Computed values

Q: What does LAK give for a neutral Pd-on-Al antisite in Mg5PdAl (P4/mmm) (56-atom cell)?
A: The density of states within about 0.4 eV of the Fermi level is 0.336 states/eV per atom.

Task: estimate the r²SCAN result for orthorhombic Ta7B4C4 (Immm).
Answer: plasma frequency 4.07 eV, rms Fermi velocity 6.26 ×10⁵ m/s, resistivity times mean free path 20.0 ×10⁻¹⁶ Ω m², lowest plasma frequency 1.97 eV, highest plasma frequency 4.89 eV and resistivity times mean free path along best axis 13.8 ×10⁻¹⁶ Ω m²

Q: What does r²SCAN give for rhombohedral Cd2Ga2O5 (R3m)?
A: The bulk modulus is 152 GPa.

Q: What does r²SCAN give for NbSi2O6 (P-31m) (+1.5% uniaxial strain along [0001])?
A: The volume is 9.2 Å³ per atom.

Q: What does r²SCAN give for W at the Zr position in a-Zr18.18Al18.18O63.64 (mean over sites) (remark: the same calculation in HSE06 failed its lab check; a learned potential made the glass)?
A: The transition level above valence band (+2/+1) is 2.24 eV, the transition level above valence band (+1/0) is 2.90 eV and the transition level above valence band (0/-1) is 3.57 eV.

Q: What does r2SCAN+rVV10 give for P-3m1 Pr2O3(0001) on a Pmc2_1 ScAlN2(010) [wurtzite (10-10)] substrate?
A: The work of separation is 1.74 J/m², the shortest distance across is 1.99 Å and the interface dipole is 0.34 eV.

Task: estimate the optB88-vdW result for trigonal HgInTeI (P3m1) (-0.8% biaxial strain in the (0001) plane).
Answer: calculated band gap 0.76 eV

Task: estimate the r²SCAN result for cubic Ca6Pb2N (Fm-3m).
Answer: interband ε2 (3 eV) 12 and interband ε2 (5 eV) 4.5